First-principles data

formula & space group & theory & result \\
\hline
AlNO$_4$ & P2$_1$ & GGA-PBEsol & volume of the unit cell 133.1 Å³; number of formula units Z 2; volume per atom 11.09 Å³ \\
Sn$_4$SiTe$_6$ & Cc & r2SCAN+rVV10 & unit-cell volume (Z = 4) 1582 Å³ \\
RbTlI$_2$ & R$\bar{3}$m & r2SCAN+rVV10 & unit-cell volume (hexagonal axes) 544.4 Å³; number of formula units Z 3 \\
TaCoAl$_4$ & R$\bar{3}$m & PET-OMat-S (machine-learned potential) & cell volume (hexagonal axes, 18 atoms) 305.6 Å³ \\